First-principles data

r2SCAN+rVV10 gives Na<sub>2</sub>LiInI<sub>6</sub> (sodium lithium indium iodide) in R3, rhombohedral a quadrupole coupling size (In) of 6.59 MHz and a highest NQR line (In) of 1.10 MHz. r2SCAN+U+rVV10 gives TlPbFe<sub>2</sub>I<sub>8</sub> (thallium lead iron iodide) in P1, triclinic a formation energy of -0.44 eV/atom. r²SCAN predicts that CoMo<sub>2</sub>S<sub>4</sub> (cobalt molybdenum sulfide) in C2/c, monoclinic has an energy above hull of 75 meV/atom, a cohesive energy of 4.73 eV/atom and a density of 5.59 g/cm³. r²SCAN predicts that Ga<sub>8</sub>ON<sub>7</sub> in P3m1, trigonal has a least plasma energy over polarisations of 1.65 eV, a ratio of the second-greatest to the greatest of the three principal plasma energies of 1, a share of sunlight that a flat surface absorbs of 75 %, a transmittance of daylight through a film 10 nm thick of 95 %, a plasmonic quality −ε1/ε2 at 633 nm of 0.00 and a reflectance at 633 nm of 5 %. r²SCAN gives MnNi<sub>8</sub>Al<sub>2</sub> intermetallic in C2/m, monoclinic a formation energy of -0.29 eV/atom. HSE06+D3 predicts that Mo<sub>3</sub>Po<sub>2</sub>S<sub>4</sub> in Cmcm, orthorhombic has a volume of 19.6 Å³/atom. r²SCAN predicts that ScNiCuSi<sub>2</sub> (scandium nickel copper silicide) in I-4m2, tetragonal has a shear modulus of 70.8 GPa, a Young's modulus of 183 GPa, a Poisson ratio of 0.29, a density of 5.27 g/cm³, a hydrostatic bulk modulus of 144 GPa and a universal anisotropy index of 0.11. r2SCAN+DMFT at 600 K with a fixed double counting, paramagnetic gives V3N2 in R-3c a paramagnet's gap by DMFT of 0.0 eV, a mass enhancement by DMFT of 1.28, an electronic heat capacity coefficient γ by DMFT, per formula unit of 9.8 mJ/(mol K²), a largest instantaneous local moment along one axis by DMFT of 1.76 μB and a paramagnet's largest lasting local moment along one axis by DMFT of 0.15 μB. r²SCAN gives FrAg<sub>3</sub>S<sub>2</sub> (francium silver sulfide) in P-3m1, trigonal a static dielectric constant of 6.4. r2SCAN+rVV10, against HSE06's band edges predicts that interstitial N in Cd3Se2S in Cc has a defect's donor level, below the conduction-band bottom of 0.59 eV and a defect's deepest level, from the nearer band edge of 0.59 eV. rVV10 predicts that Ti<sub>2</sub>TaGe (titanium tantalum germanide) in Fm-3m, cubic (at the lattice parameters of Ti<sub>2</sub>TaSn) has a density of states within about 0.2 eV of the Fermi level of 0.854 states/eV per atom and a mean Fermi velocity of 3.010 10⁵ m/s. HSE predicts that a Mg vacancy in LiNbO3-type TiMgO<sub>3</sub> has a transition level above valence band (+3/+2) of 0.91 eV, a transition level below conduction band (+3/+2) of 4.20 eV, a transition level above valence band (+2/+1) of 1.26 eV and a transition level below conduction band (+2/+1) of 3.85 eV. r2SCAN+rVV10 gives CsGd<sub>2</sub>Ag<sub>3</sub>Se<sub>5</sub> (cesium gadolinium silver selenide) in Cmcm, orthorhombic a rms displacement along one axis at 298 K (Cs) of 0.130 Å, a rms displacement along one axis at 298 K (Ag) of 0.136 Å, a rms displacement along one axis at 298 K (Gd) of 0.097 Å and a rms displacement along one axis at 298 K (Se) of 0.101 Å. r2SCAN, of the electrons alone, at long wavelengths gives Mg2CdO3 in P-3m1 a refractive index of 1.943 and a birefringence of 0.017. r2SCAN with HSE06 band edges gives a P vacancy in Sn<sub>2</sub>Be<sub>2</sub>As<sub>3</sub>P in C2, monoclinic (under the most favorable growth conditions for the defect) a formation energy with Fermi level in mid gap of 1.59 eV. HSE gives Ni<sub>2</sub>SnSb (nickel tin antimonide) in P-6m2, hexagonal (+2.4% equibiaxial strain in (0001), other strain components zero) a calculated band gap of 0.00 eV.